Task: estimate the DFT-r2SCAN result for Ga6P2As3Sb (P-4m2, No. 115).
Answer: volume 22.8 Å³/atom

Task: estimate the DFT-PBEsol result for a (110) slab of ordered Hf0.5Zr0.5Ag (about 7 Å thick, with Ti for the outermost Zr).
Answer: magnetic moment 0.26 μB/atom